PET-OMat-S (machine-learned potential) predicts that trigonal gallium aluminum phosphide (GaAlP₂) (P3m1) has a unit cell volume of 334.3 Å³ and a number of formula units Z of 4. r²SCAN gives monoclinic Fe-Co-Ni-Pt compound FeCo₂Ni₂Pt (Cm) a unit cell volume of 282.1 Å³ and a number of atoms in the cell of 24. HSE predicts that TaRhCu4 (F-43m) has a unit cell volume (24 atoms) of 305.2 Å³. r2SCAN+rVV10 predicts that orthorhombic ordered W₀.₇₅Mo₀.₂₅ (Cmmm) has a unit cell volume (8 atoms) of 125.9 Å³. EAM (force field) gives monoclinic W-Mo compound W₅Mo₇ (C2/m) a unit cell volume of 379.6 Å³, a number of atoms in the cell of 24 and a volume per atom of 15.82 Å³. SevenNet-0 (machine-learned potential) gives rhombohedral lithium scandium telluride (LiScTe₂) (R3m) a unit cell volume (hexagonal axes, Z = 3) of 409.1 Å³. r²SCAN gives orthorhombic bismuth tin sulfide (Bi₂SnS₅) (Pbam) a unit cell volume of 381.1 Å³ and a number of formula units Z of 2. vdW-DF3-opt1 gives cubic potassium lead tantalum oxide (KPbTa₂O₆) (Fm3̄m) a unit cell volume (40 atoms) of 516.4 Å³. GGA-PBE predicts that orthorhombic K₂NaLiAu₄S₄ (Imm2) has a unit cell volume of 659.3 Å³ and a number of atoms in the cell of 24. GGA-PBEsol gives tetragonal scandium hafnium nitride (ScHfN₂) (I4₁/amd) a unit cell volume (Z = 4) of 179.5 Å³. GGA-PBEsol predicts that orthorhombic ordered Ge₀.₈₇₅Sn₀.₁₂₅ (Amm2) has a unit cell volume (16 atoms) of 388.3 Å³ and a volume per atom of 24.27 Å³. PET-OMat-S (machine-learned potential) gives MgCu2 (Fd-3m) a unit cell volume (Z = 8) of 345.1 Å³. rev-vdW-DF2 gives hexagonal stannous oxide (SnO) (P6₃mc) a unit cell volume of 80.55 Å³ and a number of atoms in the cell of 4. r2SCAN+rVV10 predicts that HfTiCu (P4/nmm) has a unit cell volume of 99.90 Å³ and a number of formula units Z of 2. GGA-PBE gives rhombohedral ordered Si₀.₅Ge₀.₅ (R3̄m) a unit cell volume (hexagonal axes, 12 atoms) of 265.5 Å³. GGA-PBEsol gives monoclinic zirconium hafnium tungsten nitride (Zr₄HfWN₆) (C2/m) a unit cell volume (24 atoms) of 314.1 Å³.